Calculated properties

With DFT (r2SCAN), we obtain for tetragonal Al₄Ga₄Zn [I4/mmm] an average Bader volume of Zn of 16.1 Å^3, an average Bader volume of Ga of 18.8 Å^3 and an average Bader volume of Al of 14.2 Å^3.
With PET-OMat-S (machine-learned potential), we obtain for AuBiS2 [R-3m] (-1.5% biaxial strain in the (0001) plane) a volume per atom of 29.1 Å³/atom.